Calculated properties

MgSeTeZn (Cc, No. 9) by PBEsol → cell volume 435.4 Å³, number of formula units Z 4